Simulation summary

Formula & Symmetry & Functional & Result \\
\hline
KNaBa7Al12O24Te & R3m & r²SCAN & conventional cell volume (hexagonal axes) 2702 Å³; number of atoms in the cell 138 \\
WV$_{2}$Br$_{12}$ & C2/m & r2SCAN+U+rVV10 & volume of the conventional unit cell 854.7 Å³; number of formula units Z 2 \\